Compound	Symmetry	Case	Theory	Remark	Enthalpy of formation [eV/atom]	experimental value
Mg2Os4IrSi3	R3m	-	DFT-r2SCAN	-	-0.3	-
orthorhombic RbVMoO₆	#62	-	DFT-r2SCAN	-	-2.3	-
Hf3O4F4	Cmmm	-	DFT-HSE06	-	-3.8	-
Fe5O4(PO4)2	P-1	-	r2SCAN+U	-	-1.9	-
hexagonal BaIn₂	#194	-	DFT-r2SCAN	-	-0.6	-
trigonal RhPt₂Bi₃	#156	spin-paired calculation	r2SCAN+D4	-	-0.1	-
trigonal SrCd₂BrCl₅	#156	-	r2SCAN+D3	-	-1.8	-
triclinic Sr₃(SO₄)₂(TeO₃)	#1	-	DFT-r2SCAN	-	-2.3	-
Ag2ZrBr6	R-3	-	r2SCAN+D4	-	-1.1	-
orthorhombic TiTa₂B₄	#71	-	DFT-r2SCAN	-	-1.0	-
trigonal BeZn₂S₃	#156	-	PET-OMAD-S (machine-learned potential)	-	-0.9	-
AuSn4	P4/mcc	-	DFT-PBE	-	0.0	AuSn4 (phase not stated): formation enthalpy -9.25 kcal/mol (298.15 K)
tetragonal HfSiSe	#129	-	DFT (LDA)	-	-1.1	-
LaZn3P3	P63/mmc	-	DFT-r2SCAN	-	-0.8	-
cubic Ca₂NH	#227	-	DFT-PBE	-	-0.8	-
monoclinic Ho₂MgTiO₆	#11	-	DFT-PBEsol	-	-3.4	-
hexagonal CsNb₃O₆(SeO₃)(TeO₃)	#173	-	DFT-r2SCAN	-	-2.2	-
monoclinic Sr₂CoRuO₆	#12	-	r2SCAN+U	-	-2.1	-
tetragonal Ca₃Y₅Al₄	#123	-	DFT-r2SCAN	-	-0.3	-
HfWNbC3	P3m1	-	DFT-PBE	doubtful: it includes the strain energy of another functional's geometry	-0.5	-
CsAgHg3O4	P-421m	-	DFT-r2SCAN	-	-0.5	-
monoclinic Y₂(CO₃)₃	#8	-	DFT-HSE06	-	-2.3	-
hexagonal ZrMoN₂	#187	-	MACE-MPA-0 (machine-learned potential)	doubtful: it relaxed to a cell whose proportions differ from the given one's by over 8%	-0.9	-
LiMnF3	Pm-3m	-	DFT-r2SCAN	-	-2.7	-